Calculated properties

Formula, Space group, Functional, Remark, Result
InGaSnO5, P2/m, DFT-r2SCAN, -, total magnetic moment 0.00 μB/formula unit
Lu2NiCrO6, P21/c, r2SCAN+U, -, magnetic moment per formula unit 0.00 μB
Mg2AlNbO6, R3, DFT-r2SCAN, -, magnetic moment 0.00 μB per formula unit
CaSnO3, R-3, r2SCAN+rVV10, -, total magnetic moment 0.00 μB per formula unit
NaSb3O4Cl2, Amm2, r2SCAN+rVV10, -, magnetic moment 0.00 μB per formula unit
CrTeBr, R3m, MGGAC, another spin order may be lower, total moment μ_tot 3.00 μB per formula unit
RbBiCoCl6, C2, r2SCAN+U+rVV10, -, magnetic moment 3.00 μB per formula unit
Cu2MnSnS4, Fmm2, DFT (LDA), another spin order may be lower, magnetic moment 4.42 μB/formula unit
UCuGa, P63/mmc, DFT-r2SCAN, -, total magnetic moment 0.00 μB per formula unit
Mg4MoZn5Sn6As16, P-4, r2SCAN+rVV10, -, net moment per formula unit 0.00 μB
BiScO4, I41md, DFT-r2SCAN, -, net magnetic moment per f.u. 0.00 Bohr magnetons
Mg5Si, P21/m, DFT-r2SCAN, -, magnetic moment 0.00 μB per formula unit